DFT results

1. Rb$_4$SSe (P4/mmm): r2SCAN+rVV10 cell volume 241.2 Å³, number of atoms in the cell 6
2. Al$_4$BaGe$_4$Zr (P2/m): PET-OMAD-S (machine-learned potential) conventional cell volume 212.0 Å³, number of atoms in the cell 10
3. Na3SbS4 (I-42m): hybrid DFT (HSE06) volume of the conventional unit cell 463.0 Å³, number of formula units Z 2
4. Ba2Ru3O10 (C2/m): DFT (r2SCAN) conventional cell volume (Z = 4) 778.8 Å³, volume per atom 12.98 Å³